Simulation summary

Crystal, Symmetry, Theory, Remark, ΔH_mix relative to PbAt2 (P63mc) and PbI2 (P63mc) [meV/atom]
PbAtI, Cm, DFT-HSE06, doubtful: it includes the strain energy of another functional's geometry, 0.451